{"formula": "tetragonal MgMnTeO6", "sg": "P4_2nm", "case": "temperature: 300", "xc": "Boltzmann equation in r2SCAN", "remark": "without scattering by spins", "Tr(κ_L)/3 (r2SCAN, T = 300 K) [W/mK]": 25.9, "r2SCAN BTE phonon thermal conductivity κ_ph in the direction of poorest heat conduction at 300 K [W/mK]": 23.71, "highest-to-lowest directional ratio of lattice thermal conductivity κ_l at 300 K obtained by solving the BTE with r2SCAN force constants": 1.28}
{"formula": "YNbCo2Sb2", "sg": "P-4m2", "case": "temperature: 300", "xc": "Boltzmann equation in r2SCAN", "Tr(κ_L)/3 (r2SCAN, T = 300 K) [W/mK]": 11.3, "r2SCAN BTE phonon thermal conductivity κ_ph in the direction of poorest heat conduction at 300 K [W/mK]": 10.35, "highest-to-lowest directional ratio of lattice thermal conductivity κ_l at 300 K obtained by solving the BTE with r2SCAN force constants": 1.13, "mean relative spectral width of the phonon modes at 300 K from Boltzmann transport theory at the r²SCAN level [%]": 0.73, "relative coherence contribution to the lattice thermal conductivity at 300 K (BTE, r2SCAN) [%]": 1.38}
{"formula": "LiNbO2", "sg": "P63/mmc", "case": "temperature: 300", "xc": "Boltzmann equation in r2SCAN", "Tr(κ_L)/3 (r2SCAN, T = 300 K) [W/mK]": 19.9, "r2SCAN BTE phonon thermal conductivity κ_ph in the direction of poorest heat conduction at 300 K [W/mK]": 5.26, "highest-to-lowest directional ratio of lattice thermal conductivity κ_l at 300 K obtained by solving the BTE with r2SCAN force constants": 5.17, "mean relative spectral width of the phonon modes at 300 K from Boltzmann transport theory at the r²SCAN level [%]": 1.61, "relative coherence contribution to the lattice thermal conductivity at 300 K (BTE, r2SCAN) [%]": 0.83}